DFT results

r²SCAN+U gives Ac2MgFeO6 in C2/m a maximum atomic magnetic moment μ_max of 3.37 Bohr magnetons, a net magnetization of 0.37 T and an energy of the lowest non-ferromagnetic order relative to the ferromagnetic state of 8 meV per magnetic atom.
r2SCAN meta-GGA predicts that the sodium ruthenium oxide Na₃RuO₃ in Cmcm, #63 has a computed minimum direct energy gap of 1.13 eV.
DFT (PBEsol) gives the magnesium nickel silver antimonide Mg₂NiAgSb₂ in P-4m2, #115 (remark: doubtful: the cell and its end members may not have kept one structure) an E_mix (ref. MgNiSb and MgAgSb, both F-43m) of -3.414 meV/atom.
r2SCAN meta-GGA gives Eu₂NBr in R-3m, #166 (remark: the magnetic order is undecided) a maximum atomic magnetic moment μ_max of 6.67 Bohr magnetons, a net magnetization of 1.82 T, a Fermi-level spin polarization magnitude of 100 % and an energy of the lowest non-ferromagnetic order relative to the ferromagnetic state of 1 meV per magnetic atom.
DFT (PBEsol) gives GaAlNAs in R3m a V/N of 16.5 Å3/atom.
As measured, Zn2SiO4 (willemite, R-3) has a band gap of 5.4 eV. HSE06@PBE predicts that cubic spinel zinc silicate has a computed electronic band gap of 4.54 eV.
DFT (PBEsol) predicts that AuCuIn₂ intermetallic in P-3m1, #164 has a bulk resistivity at room temperature of 8.0 μΩ·cm.
r²SCAN+rVV10 predicts that tetragonal cesium silver bismuth bromide has an E_form of -1.30 eV per atom.